Calculated properties

1. ZnLu2O4 (Fd-3m): DFT-r2SCAN average volume per atom 13.4 Å³/atom
2. Sr3Bi2Se6 (R-3m), point defect V_Se^0 (next to 3 Bi and 3 Sr), 33-atom cell: HSE06+D3(BJ) theoretical largest energy gap near the Fermi level 0.958 eV, theoretical energy gap between occupied and unoccupied states 0.958 eV
3. orthorhombic AlGaN2 (100) [wurtzite (11-20)]/orthorhombic MgTi2O5 (110): r2SCAN+rVV10 work of interfacial separation 2.20 J/m2, minimum atom–atom distance between film and substrate 1.81 angstrom, interfacial dipole energy 0.770 eV
4. SrCu2S2 (I4/mmm): DFT-PBEsol (remark: doubtful) mean high-frequency relative permittivity 9.576, directionally averaged lattice thermal conductivity κL at 300 K 1.546 W/(m K), phonon thermal conductivity perpendicular to the c-axis at 300 K 1.694 W/(m K), lattice thermal conductivity κL along c at 300 K 1.248 W/(m K), average κL at 300 K (isotopically pure) 1.549 W/(m K), n_avg (long-wavelength limit, mean over directions) 3.095